Simulation summary

| compound | symmetry | case | functional | remark | result |
|---|---|---|---|---|---|
| GaCr<sub>4</sub>Mo | F-43m, No. 216 | - | HSE | - | volume 12.4 Å³ per atom |
| CoNiMgF<sub>6</sub> | P-31c, No. 163 | - | r2SCAN+U | - | quadrupole coupling size (Ni) 0.651 MHz; highest NQR line (Ni) 0.325 MHz; field gradient Vzz (Co) 9.83 ×10²¹ V/m²; field gradient's asymmetry (Co) 0.00; quadrupole coupling size (Co) 99.8 MHz; highest NQR line (Co) 21.4 MHz |
| Al<sub>2</sub>VHf<sub>3</sub>C<sub>2</sub> | P3m1, No. 156 | - | WC | doubtful: it includes the strain energy of another functional's geometry | formation energy -0.66 eV per atom |
| Fd-3m ZrW2(111) on C2/c Nb2O5(100) | - | - | r2SCAN+rVV10 | this method failed a lab check: work of separation | work of separation 3.86 J/m² |
| PbBeSi2O6 | C2/c | - | r²SCAN | - | hole mass (at 12° from [10−1]) 3.6 m_e; hole mass (at 22° from [101]) 4.5 m_e; hole mass (along b) 6.1 m_e |
| Am<sub>3</sub>BiO<sub>3</sub> | C2/m, No. 12 | - | r²SCAN | - | magnetisation 1.49 T; spin polarisation at Fermi level 92 % |
| ZrKF<sub>5</sub> | Immm, No. 71 | - | r2SCAN+D3(BJ)-ATM | - | lowest optical phonon at the zone centre (negative if imaginary) 21.12 cm⁻¹; mean electronic relative permittivity 1.878; long-wavelength refractive index (mean over directions) 1.371 |
| MgKAsO<sub>4</sub> | P6<sub>3</sub>, No. 173 | - | r²SCAN | - | bulk modulus 38 GPa |
| Rb$_4$LiPa$_3$Te$_8$ | R-3m | - | r2SCAN+rVV10 | - | band centre from the Fermi level (filled shells, Te 5s) -11.12 eV; electrons per atom (filled shells, Te 5p) 4.7; band centre from the Fermi level (filled shells, Te 5p) -2.77 eV |
| ordered BeSe<sub>0.5</sub>S<sub>0.5</sub> | P-4m2, No. 115 | - | r²SCAN | - | shear modulus 63.1 GPa; Young's modulus 153 GPa; Poisson ratio 0.21; density 3.40 g/cm³; hydrostatic bulk modulus 88.0 GPa; universal anisotropy index 0.36 |
| BiSc<sub>3</sub> | I4/mmm, No. 139 | - | r²SCAN | - | site moments (Bi) -0.03 μB |
| Pt<sub>2</sub>Co<sub>2</sub>O<sub>7</sub> | Fd-3m, No. 227 | for T = 300 K | r2SCAN+U | metallic, and in good metals electrons carry most of the heat; the lattice part leaves out scattering by electrons, so may be too high | lattice thermal conductivity 6.6 W/(m K); isotopically pure lattice thermal conductivity 6.6 W/(m K); lattice thermal conductivity in 100 nm grains 4.6 W/(m K); lattice thermal diffusivity 2.2 mm²/s; isochoric heat capacity 3.00 MJ/(m³ K); heat capacity weighted anharmonic linewidth percent of frequency 2.9 |
| SrRa<sub>2</sub>Se<sub>3</sub> | P-3m1, No. 164 | lithium-for-strontium substitution (LiSr) | DD-RSH-CAM | - | transition level above valence band (+3/+2) 0.81 eV; transition level below conduction band (+3/+2) 2.80 eV; transition level above valence band (+2/-1) 0.85 eV; transition level below conduction band (+2/-1) 2.75 eV |
| SnIn<sub>2</sub>AgAu<sub>2</sub> | P-4m2, No. 115 | biaxial ε<sub>∥</sub> = -0.75%, (001) plane | rMS-RPBEl | - | volume 23.0 Å³ per atom |
| ScCeSi | I4/mmm, No. 139 | - | r²SCAN | - | colour CIELAB (L*) 74; colour CIELAB (a*) 3; colour CIELAB (b*) 1; colour CIELAB (C*) 3 |
| ZrTlRbS<sub>3</sub> | P2<sub>1</sub>/m, No. 11 | - | r2SCAN+rVV10 | - | electron mass within layers 0.98 m_e; electron density of states mass 3.6 m_e; effective density of conduction states at 300 K 1.7e+20 per cm³; distance to the next conduction band 0.22 eV; hole mass 0.74 m_e; hole mass within layers 1.4 m_e |